Simulation summary

Compound; Space group; Case; Theory; Remark; Calculated band gap Eg [eV]
Zn3MnS4; I-42m; -; HSE06; -; 3.28
rhombohedral AgTaO3; R3c; at the r²SCAN equilibrium geometry; r2SCANh; -; 3.18
Tl3Pb; P63/mmc; -; r2SCAN; -; 0.00
Ba2AcIrO6; C2/m; -; r2SCAN; -; 0.14
NbCo4Cu; F-43m; -; SCAN; -; 0.00
KCO2H; Cmcm; (100)-plane biaxial strain: +2%, cell clamped out of plane; AM05; -; 4.41
CaYAuTe3; Pnma; -; HSE06; -; 1.24
CaLaPt5Ge2; P4/mmm; -; r2SCAN; -; 0.00
CuSn(BO3)2; P-1; -; HSE06; -; 4.01
VPd11; Cmmm; -; r2SCAN; -; 0.00
C9H10N4O2S; P-1; -; HSE06; -; 3.86
C18H10Br2N2O2S; C2/c; -; HSE06; -; 3.16
MnPdP; P-62m; all spins aligned parallel; PBEsol; -; 0.00
Sn(OH)F3; P21/m; -; r2SCAN+rVV10; -; 2.35
K2RuONCl5; Pnma; -; HSE06; -; 3.36
C6H2Cl3OTl; C2/c; -; HSE06; -; 3.36
RbAlSbH; R3m; -; LDA; -; 1.62
La2InGe(010) surface; Amm2; thickness t = 6.9 Å; HSEsol; -; 0.00
C3H5NO3; P21/c; -; HSE06; -; 6.31
La2NiVO6; R-3; -; HSEsol; not the ground state; 2.62
half-Heusler LiZnSb; -; -; r2SCAN; -; 1.23
PaHBrCl; R3m; -; r2SCAN+rVV10; -; 0.00
ZrTi2Ni3Si3; P3m1; -1.5% biaxial strain in the (0001) plane; LDA; -; 0.71
In3NAsSb; P3m1; -; HSE06; -; 0.00